Computed values

Task: estimate the GFN1-xTB (tight binding) result for ZrS2 in Fd-3m.
Answer: unit cell volume 1183 Å³ and number of atoms in the cell 48

Q: What does PET-OMAD-S (machine-learned potential) give for Mo₄SiC₂P in P6̄m2?
A: The unit cell volume is 99.55 Å³ and the number of formula units Z is 1.

Q: What does r2SCAN give for V₂Ni₃Pt₃ in R3̄m?
A: The conventional cell volume (hexagonal axes, Z = 3) is 315.8 Å³ and the volume per atom is 13.16 Å³.

Task: estimate the PBE result for Ba2CaGa in Cmcm.
Answer: unit cell volume 694.9 Å³ and number of formula units Z 4

Q: What does MACE-MPA-0 (machine-learned potential) give for MnZn₅O₆ in Cm (remark: not the ground state)?
A: The cell volume V is 304.8 Å³, the number of formula units Z is 2 and the volume per atom is 12.70 Å³.

Task: estimate the PET-OMat-S (machine-learned potential) result for Ta₄NbV₃Fe₄ in P2/m.
Answer: unit cell volume (12 atoms) 173.4 Å³

Task: estimate the HSE06 result for Ag₂ZnSiSe₂Te₂ in C2.
Answer: conventional cell volume 434.5 Å³ and number of atoms in the cell 16

Q: What does r2SCAN give for Y₂ScAgN in P4/mmm?
A: The volume of the conventional unit cell (Z = 1) is 102.0 Å³.